Calculations on RbPbBi [Imm2] with r2SCAN+rVV10 yield a V/N of 37 Å³/atom.
Calculations on Sc2Pt3Si2 [Pbam] with r²SCAN yield a bulk elastic modulus of 179 GPa.
With r2SCAN+rVV10, we obtain for K₂ZnS₂ [Ibam] a hole mass along the a-axis of 2.8 m0, an effective hole mass parallel to b of 3.1 m0 and a hole eff. mass (c direction) of 4.6 m0.
With WC, we obtain for TiCoSi [Pnma] (ε_[100] = +1%, uniaxial) a density of states N(E) averaged over approximately E_F ± 0.4 eV of 0.757 states/eV per atom.
Calculations on Hf3GeC2 [P63/mmc] with G0W0@r2SCAN yield a G0W0 electron lifetime at 2 eV of 10.4 fs, a mean free path for inelastic scattering of 2 eV electrons at the G0W0 level of 5.2 nm, a mean free path for inelastic scattering of 5 eV electrons at the G0W0 level of 1.0 nm, a τ_h at 2 eV (G₀W₀) of 17.0 fs and an inelastic mean free path (IMFP) of 2 eV holes from G₀W₀ of 6.72 nm.
With r²SCAN, we obtain for LaB₆ [Pm3̄m] an ω_p of 5.5 eV, a root mean square electron velocity on the Fermi surface of 1.02 ×10⁶ m/s, a N_↑(E_F) + N_↓(E_F) of 0.11 per eV per atom, a dimensionless electron–phonon coupling (EPC) strength λ of 0.23, a λ_tr of 0.24 and a phonon energy at which the cumulative transport electron-phonon coupling reaches half its total of 14 meV. Experiment gives it a plasma energy of 4.2 eV (single crystal, conduction electrons, free-electron part of permittivity zero, Kramers-Kronig of reflectivity) and an electron–phonon coupling constant of 0.33 (by McMillan's formula, from superconducting transition temperature).
With r2SCAN+rVV10, we obtain for PtOF₂ [Pca2₁] (remark: elastically unstable) a C11 of 194 GPa, a C12 of 31.8 GPa, a C13 of 90.9 GPa, a C22 of 86.0 GPa, a C23 of 29.6 GPa and a C33 of 187 GPa.
With r2SCAN + SOC, we obtain for electrons in Bi4Te3Se3 [Cm] (remark: The undoped crystal's own electrons and holes change the coefficient by 10 μV/K or more up to 10¹⁸ per cm³ at 300 K, up to 10¹⁹ at 600 K and up to 10²⁰ at 900 K, and the second set's often at heavier doping and lower temperature too. Those values hang on the gap, and on giving electrons and holes the same relaxation time. r2SCAN usually makes a gap too narrow. HSE06 gives these bands a gap of 0.21 eV) a largest ratio of power factor to scattering time at 300 K of 3.8 ×10¹⁰ W/(m K² s), a largest ratio of power factor to scattering time at 600 K of 9.6 ×10¹⁰ W/(m K² s) and a largest ratio of power factor to scattering time at 900 K of 17 ×10¹⁰ W/(m K² s).
Calculations on Ca vacancy in CaSc2TiO6 [R3] with HSE06 yield a transition level (4+/3+) above E_v of 0.83 eV and a transition level (4+/3+) below E_c of 4.37 eV.
Calculations on D1a MoNi₄ with r²SCAN yield a percentage change in lattice constant a for a volume change of 1% of 0.34 and a linear strain along c (%) per 1% increase in volume of 0.31.
Calculations on Ba₂Cu₂SeSF₂ [P4mm] with r²SCAN yield a C11 of 112 GPa, a C12 of 32.3 GPa, a C13 of 49.3 GPa, a C33 of 85.1 GPa, a C44 of 31.2 GPa and a C66 of 20.5 GPa.
With r²SCAN, we obtain for Hf₃Mn₂Co [Pmmm] a shortest Hf–Mn distance of 2.71 Å and a shortest Hf–Co distance of 2.75 Å.